[r²SCAN] Cu₂CdSiS₄ (I4̄2m): maximum squared thickness-shear coupling factor = 2.7 %, max. e31,f (clamped film) = 0.32 C/m², (e31,f²/ε)_max = 1.2 GPa
[PBEsol+U] barium iridium oxide (Ba₅Ir₂O₁₀) (C222₁): maximum squared thickness-shear coupling factor = 0.1 %, max. e31,f (clamped film) = 0.11 C/m², (e31,f²/ε)_max = 0.05 GPa
[r²SCAN+rVV10 and r²SCAN] Sr(OH)₂·H₂O (Pmc2₁): maximum squared thickness-shear coupling factor = 6.2 %, max. e31,f (clamped film) = 0.35 C/m², (e31,f²/ε)_max = 2.1 GPa
[r²SCAN+rVV10 and r²SCAN] Mg₃Se₂S (Cc): maximum squared thickness-shear coupling factor = 4.5 %, max. e31,f (clamped film) = 0.28 C/m², (e31,f²/ε)_max = 1.4 GPa
[r²SCAN] mercury beryllium sulfide (HgBeS₂) (Pmn2₁): maximum squared thickness-shear coupling factor = 4.6 %, max. e31,f (clamped film) = 0.49 C/m², (e31,f²/ε)_max = 2.2 GPa
[r²SCAN] Zn₂SnSiAs₄ (I4̄): maximum squared thickness-shear coupling factor = 0.1 %, max. e31,f (clamped film) = 0.11 C/m², (e31,f²/ε)_max = 0.1 GPa